First-principles data

Ca3MgGe2 [Pn-3m] by PBEsol -> conventional cell volume 337.8 Å³, number of formula units Z 2
Na2HgPb [Cmcm] by r2SCAN+rVV10 -> cell volume (Z = 4) 446.6 Å³, volume per atom 27.91 Å³
NaCl-type YbSe by PBEsol, at 300 K with vibrations, on the crystal relaxed again in that -> unit-cell volume (8 atoms) 190.6 Å³
Y4Co3Ga16 [P4/mmm] by r²SCAN -> unit cell volume (Z = 1) 393.8 Å³
antiperovskite Co3InN by MACE-MPA-0 (machine-learned potential) -> cell volume 56.50 Å³, number of formula units Z 1
YInB2N4 [Cm] by r2SCAN+rVV10 -> unit cell volume (Z = 2) 193.7 Å³
Cr3Fe [R-3m] by r²SCAN -> cell volume V (hexagonal axes, 12 atoms) 136.4 Å³, volume per atom 11.37 Å³
Au4Li3 [Immm] by HSE06 -> volume of the unit cell (14 atoms) 219.2 Å³
perite PbBiO2Cl by PBE0 -> cell volume V 396.4 Å³, number of formula units Z 4
Sc6CoPtCu4 [C2/m] by PBEsol -> unit-cell volume 392.4 Å³, number of atoms in the cell 24
Fe7Ni16B6 [I4/mmm] by r²SCAN -> unit cell volume 571.3 Å³, number of atoms in the cell 58
MgHg2PAs [P3m1] by PET-MAD-S 1.6 (machine-learned potential) -> cell volume V 110.1 Å³, number of formula units Z 1, volume per atom 22.01 Å³
LiNbO3 [C2/m] by SevenNet-l3i5 (machine-learned potential) -> unit-cell volume (20 atoms) 259.0 Å³
NaPd7 [P63/mmc] by r²SCAN -> cell volume 242.9 Å³, number of atoms in the cell 16
KNaMn2O4 [P2_1] by r2SCAN+U+rVV10 -> volume of the conventional unit cell 194.1 Å³, number of formula units Z 2, volume per atom 12.13 Å³
La3Ir2Si2 [Cmcm] by r²SCAN -> cell volume 626.1 Å³, number of formula units Z 4